{"compound": "Pa2MnTl2S6", "space_group": "C2/m", "method": "r2SCAN+rVV10", "unit-cell volume (Z = 2) [Å³]": 607.6}
{"compound": "K4N2Br3", "space_group": "C2/c", "method": "r2SCAN+rVV10", "cell volume [Å³]": 1099, "number of formula units Z": 4}
{"compound": "LuCsO2", "space_group": "R3m", "method": "r2SCANh", "volume of the conventional unit cell (hexagonal axes) [Å³]": 212.2, "number of formula units Z": 3, "volume per atom [Å³]": 17.68}
{"compound": "β-W-type InNb3", "method": "MS2", "volume of the conventional unit cell [Å³]": 147.4, "number of formula units Z": 2}
{"compound": "InSiS3", "space_group": "P-31m", "method": "r2SCAN+rVV10", "conventional cell volume [Å³]": 218.5, "number of atoms in the cell": 10, "volume per atom [Å³]": 21.85}
{"compound": "RuCo3", "space_group": "P-6m2", "method": "DFT-PBEsol", "unit-cell volume [Å³]": 44.74, "number of formula units Z": 1}
{"compound": "SrNiPtSn2", "space_group": "P4/nmm", "method": "DFT (r2SCAN)", "unit cell volume (10 atoms) [Å³]": 221.1, "volume per atom [Å³]": 22.11}
{"compound": "TaTe4Cl", "space_group": "C2/c", "method": "PET-OMAD-S+D3(BJ) (machine-learned potential)", "volume of the conventional unit cell [Å³]": 621.5, "number of atoms in the cell": 24, "volume per atom [Å³]": 25.89}
{"compound": "Ru2Ba3O9", "space_group": "R-3m", "method": "r2SCAN+U", "cell volume V (hexagonal axes) [Å³]": 578.8, "number of formula units Z": 3}
{"compound": "V2O4H", "space_group": "Pm", "method": "DFT (r2SCAN)", "unit cell volume [Å³]": 62.02, "number of formula units Z": 1}
{"compound": "Ga14ZnGeN16", "space_group": "P-4m2", "method": "r2SCANh", "cell volume [Å³]": 725.1, "number of atoms in the cell": 64}
{"compound": "AlGaSe3", "space_group": "Cm", "method": "MACE-MPA-0 (machine-learned potential)", "volume of the unit cell [Å³]": 464.9, "number of atoms in the cell": 20}